Compound & Symmetry & Method & Result \\
\hline
α-MnMoO4-type CrVO$_{4}$ & C2/m & r2SCAN+U with the gap of HSE06, with independent particles & imaginary part of the film's refractive index at 365 nm 0.00; thin-film refractive index (n) at λ = 365 nm 2.60 \\
Ni$_{5}$Cu & P$\bar{6}$m2 & r²SCAN & plasma frequency 4.97 eV; Fermi-surface rms average of v$_{F}$ 3.11 ×10⁵ m/s; ρ$_{0}$ × λ 7.83 ×10⁻¹⁶ Ω m²; ħω_p,min 3.14 eV; maximum plasma frequency 5.67 eV; ρλ product along the best axis 6.02 ×10⁻¹⁶ Ω m² \\
Y6P3Se2S & C2/m & r²SCAN & ratio of absorption cross-section to particle volume for a small sphere suspended in water at wavelengths of 400 to 700 nm 9.0 μm²/μm³; ratio of absorption cross-section to particle volume for a small sphere suspended in water at wavelengths of 700 to 1350 nm 28 μm²/μm³ \\
Ga$_{6}$PAs$_{3}$Sb$_{2}$ & P$\bar{4}$m2 & r²SCAN & lowest zone-center optical phonon frequency (negative if imaginary) 48.50 cm-1; κ$_{l}$,avg (300 K) 22.22 W/(m K); 300 K lattice thermal conductivity (LTC) transverse to the c axis 25.06 W/(m K); c-axis κ$_{lat}$ at room temperature 16.53 W/(m K); average κ$_{L}$ at room temperature (isotopically pure) 22.65 W/(m K) \\